DFT results

At the MACE-MPA-0 (machine-learned potential) level, monoclinic CoPdAu$_{2}$Sn$_{4}$ in C2/m, monoclinic shows a unit cell volume of 336.2 Å³ and a number of formula units Z of 2. According to DFT-r2SCAN, monoclinic Fe$_{3}$Ni$_{3}$B$_{2}$ in P2$_{1}$, monoclinic has a unit cell volume of 153.9 Å³, a number of atoms in the cell of 16 and a volume per atom of 9.620 Å³. At the PET-OMat-S (machine-learned potential) level, AuIn2 in Fm-3m shows a unit cell volume of 293.6 Å³ and a number of atoms in the cell of 12. According to DFT-PBEsol, orthorhombic BaIr$_{2}$Sn$_{2}$ in Fddd, orthorhombic has a volume of the unit cell of 984.9 Å³ and a number of atoms in the cell of 40.